formula	symmetry	theory	result
La2Rh3IrSb4	P-4m2	r2SCAN meta-GGA	on-site magnetic moment m_Ir 0.31 Bohr magnetons
rhombohedral Rb4Sc3USe8	#166	r²SCAN+rVV10	on-site magnetic moment m_Sc 0.06 Bohr magnetons; on-site magnetic moment m_U 2.49 Bohr magnetons
tetragonal CoPt9In2	#123	r2SCAN meta-GGA	on-site magnetic moment m_Co 2.36 Bohr magnetons
V6CoPt	Pm-3	r2SCAN meta-GGA	on-site magnetic moment m_Co 1.03 Bohr magnetons
monoclinic MoP2O7	#15	r²SCAN+U	on-site magnetic moment m_Mo 1.13 Bohr magnetons
tetragonal Y2MnNi9	#123	r2SCAN meta-GGA	on-site magnetic moment m_Y -0.07 Bohr magnetons; on-site magnetic moment m_Mn 3.65 Bohr magnetons
Cu2AuF8	C2/m	r²SCAN+U+rVV10	on-site magnetic moment m_Cu 0.56 Bohr magnetons; on-site magnetic moment m_Au -0.06 Bohr magnetons
trigonal TlAgPuBr6	#163	r²SCAN+U	on-site magnetic moment m_Pu 4.08 Bohr magnetons; on-site magnetic moment m_Br -0.04 Bohr magnetons
ZnMoF5	P21/c	r²SCAN+U	on-site magnetic moment m_Mo 1.71 Bohr magnetons
Ba7Ag(BO3)6	P-1	r2SCAN meta-GGA	on-site magnetic moment m_Ag 0.11 Bohr magnetons
Zn2CrO4	Imma	r²SCAN+U	on-site magnetic moment m_Cr 1.91 Bohr magnetons
orthorhombic CaTaNi10	#47	r2SCAN meta-GGA	on-site magnetic moment m_Ca -0.04 Bohr magnetons; on-site magnetic moment m_Ta -0.11 Bohr magnetons